Computed values

At the MACE-MPA-0 (machine-learned potential) level, ZrSn$_{2}$SiO$_{8}$ (Cmm2, No. 35) shows a volume of the conventional unit cell (Z = 2) of 276.0 Å³. According to PBEsol, Cs$_{3}$AuS (P6$_{3}$/mmc, No. 194) has a volume of the conventional unit cell of 488.2 Å³, a number of atoms in the cell of 10 and a volume per atom of 48.82 Å³. At the r2SCAN level, Ba$_{4}$Zn (I4/m, No. 87) shows a volume of the conventional unit cell (10 atoms) of 509.2 Å³. According to SOGGA11, Hf$_{4}$Nb$_{3}$C$_{6}$ (R-3m, No. 166) has a volume of the conventional unit cell (hexagonal axes, Z = 3) of 546.3 Å³ and a volume per atom of 14.01 Å³. According to r2SCAN, Hf$_{3}$CN$_{2}$ (Immm, No. 71) has a volume of the conventional unit cell of 142.8 Å³ and a number of atoms in the cell of 12. According to PBEsol, Y$_{2}$ScTe$_{4}$ (C2/m, No. 12) has a volume of the conventional unit cell (14 atoms) of 426.0 Å³ and a volume per atom of 30.43 Å³. According to r2SCAN, NaCaPd6Ge (R3m) has a volume of the conventional unit cell (hexagonal axes, 27 atoms) of 476.5 Å³. According to PBEsol, L10 PdPt (P4/mmm, No. 123) has a volume of the conventional unit cell (2 atoms) of 29.49 Å³. According to r2SCAN+rVV10, NaOs$_{2}$Br$_{8}$ (P-1, No. 2) has a volume of the conventional unit cell of 306.8 Å³, a number of atoms in the cell of 11 and a volume per atom of 27.89 Å³. According to r2SCAN+SOC, Ti$_{4}$GaC$_{2}$Se (P-6m2, No. 187) has a volume of the conventional unit cell of 108.4 Å³ and a number of formula units Z of 1. According to PBEsol, LaSbRu$_{2}$O$_{6}$ (R32, No. 155) has a volume of the conventional unit cell (hexagonal axes) of 354.7 Å³ and a number of atoms in the cell of 30. According to MACE-MPA-0 (machine-learned potential), RbPb2AsBr2 (P-6m2) has a volume of the conventional unit cell (6 atoms) of 211.8 Å³ and a volume per atom of 35.30 Å³. According to rVV10, CeIrAl$_{4}$Ga$_{2}$ (P4/mmm, No. 123) has a volume of the conventional unit cell of 150.9 Å³ and a number of atoms in the cell of 8. At the r2SCAN level, Ruddlesden–Popper Sr$_{3}$Ti$_{2}$O$_{7}$ (I4/mmm, No. 139) shows a volume of the conventional unit cell of 311.3 Å³, a number of formula units Z of 2 and a volume per atom of 12.97 Å³. At the LDA level, ordered Zn$_{0.2}$Hg$_{0.8}$S$_{0.4}$Te$_{0.6}$ (R3m, No. 160) shows a volume of the conventional unit cell (hexagonal axes) of 850.3 Å³ and a number of atoms in the cell of 30. According to r2SCAN-L, MgZr$_{3}$Ti$_{2}$ (P4/mmm, No. 123) has a volume of the conventional unit cell (Z = 1) of 127.0 Å³.